## filled skutterudite Fe₄Sb₁₂Sr
r2SCAN meta-GGA results
conventional cell volume (34 atoms): 785.1 Å³

## Au₉CuIn₂ [P4/mmm, tetragonal]
r2SCAN meta-GGA results
conventional cell volume: 211.8 Å³
number of formula units Z: 1
volume per atom: 17.65 Å³

## Cl₄Ta [C2/m, monoclinic]
r2SCAN meta-GGA results
conventional cell volume (Z = 4): 524.0 Å³

## CdI [P2₁/m, monoclinic]
r2SCAN+D4 results
conventional cell volume: 313.2 Å³
number of atoms in the cell: 8

## ordered Cd₀.₅Mg₀.₅S [R3m, rhombohedral]
PET-OMAD-S (machine-learned potential) results
conventional cell volume (hexagonal axes, 12 atoms): 283.5 Å³

## δ-O₃U
r2SCAN meta-GGA results
conventional cell volume (Z = 1): 70.96 Å³
volume per atom: 17.74 Å³

## Cu2HgSiSeS3 [Pmn21]
HSE06 hybrid DFT results
conventional cell volume (16 atoms): 324.8 Å³
volume per atom: 20.30 Å³

## Al₂NiSe₄ [C2/m, monoclinic]
r2SCAN meta-GGA results
remark: not the ground state; doubtful
conventional cell volume (14 atoms): 267.5 Å³

## cinnabar-type HgSe [P3₂21, trigonal]
r2SCAN meta-GGA results
conventional cell volume: 167.0 Å³
number of atoms in the cell: 6

## Hf₄O₁₆Sn₃Ti [P1, triclinic]
r2SCAN meta-GGA results
conventional cell volume: 283.9 Å³
number of atoms in the cell: 24

## YFe2Co2Ge2 [Pnnm]
DFT (PBE) results
conventional cell volume: 203.3 Å³
number of formula units Z: 2

## LiMgPtSn [F4̄3m, cubic]
r2SCAN meta-GGA results
conventional cell volume (16 atoms): 266.9 Å³
volume per atom: 16.68 Å³

## Ag₂AlMg [P4/mmm, tetragonal]
r2SCAN meta-GGA results
conventional cell volume: 67.88 Å³
number of formula units Z: 1
volume per atom: 16.97 Å³

## AsCuPdSe [P4/nmm, tetragonal]
HSE06 hybrid DFT results
conventional cell volume (Z = 2): 178.1 Å³

## CoKLiO₃ [Cmcm, orthorhombic]
r2SCAN+U results
conventional cell volume: 282.7 Å³
number of atoms in the cell: 24
volume per atom: 11.78 Å³

## 1:2 ordered perovskite Ba₃CaO₉Ta₂
r2SCAN meta-GGA results
conventional cell volume: 220.7 Å³
number of atoms in the cell: 15

## InSe [C2/m, monoclinic]
vdW-DF3-opt2 results
conventional cell volume: 800.4 Å³
number of formula units Z: 12

## Hg₃I₂P₂ [R3̄m, rhombohedral]
r2SCAN+rVV10 results
conventional cell volume (hexagonal axes, 21 atoms): 629.6 Å³
volume per atom: 29.98 Å³

## INO₃ [P1̄, triclinic]
r2SCAN+rVV10 results
conventional cell volume (10 atoms): 177.5 Å³

## AuPt₂RhZn₂ [I4/mmm, tetragonal]
HISS results
remark: doubtful: it relaxed to a cell whose proportions differ from the given one's by over 8%
conventional cell volume: 349.3 Å³
number of formula units Z: 4

## pyrite-type PtP2 [Pa-3]
DFT (PBEsol) results
conventional cell volume: 184.5 Å³
number of atoms in the cell: 12

## MgN₂Sn [P6̄m2, hexagonal]
DFT (PBE) results
conventional cell volume (Z = 1): 53.21 Å³
volume per atom: 13.30 Å³

## ZnBe2O3 [Imm2]
r2SCAN+rVV10 results
conventional cell volume (12 atoms): 97.92 Å³

## FeMn₂Ni [P2/m, monoclinic]
DFT (PBE) results
remark: doubtful
conventional cell volume: 45.35 Å³
number of atoms in the cell: 4

## Al₇Lu₂Mg [P4̄m2, tetragonal]
r2SCAN+D3(BJ)-ATM results
conventional cell volume (10 atoms): 195.1 Å³
volume per atom: 19.51 Å³

## AcIr4B4 [P42/n]
DFT (PBEsol) results
conventional cell volume (Z = 2): 237.4 Å³

## AlBaGeZn₂ [I4mm, tetragonal]
DFT-LDA results
conventional cell volume: 205.7 Å³
number of atoms in the cell: 10

## Br₂Cl₄CsHfRb [I4̄m2, tetragonal]
HSE06 hybrid DFT results
conventional cell volume (Z = 2): 615.5 Å³
volume per atom: 34.20 Å³

## AlGeHSr [P3m1, trigonal]
r2SCAN meta-GGA results
conventional cell volume (4 atoms): 77.68 Å³
volume per atom: 19.42 Å³

## ullmannite (NiSSb)
r2SCAN meta-GGA results
conventional cell volume (12 atoms): 208.9 Å³
volume per atom: 17.41 Å³

## Os₂Sc [Fd3̄m, cubic]
DFT-LDA results
conventional cell volume (24 atoms): 386.0 Å³

## AlSSi₂ [R3̄m, rhombohedral]
HSE06 hybrid DFT results
conventional cell volume (hexagonal axes, 24 atoms): 536.9 Å³